We ran r²SCAN on a neutral Nb vacancy (next to 6 N) in TaNb3C2N2 [P-6m2] (32-atom cell) and found that its mean radial shift ⟨Δr⟩ of the defect's first neighbours (negative if inward) is 0.084 Å and its maximum displacement of a host atom from its unrelaxed position is 0.093 Å.
We ran r²SCAN on Vac_Ga^{0} (next to 4 N) in Ga3N2As [P63mc] (48-atom simulation cell) and found that its mean radial shift ⟨Δr⟩ of the defect's first neighbours (negative if inward) is 0.149 Å and its maximum displacement of a host atom from its unrelaxed position is 0.317 Å.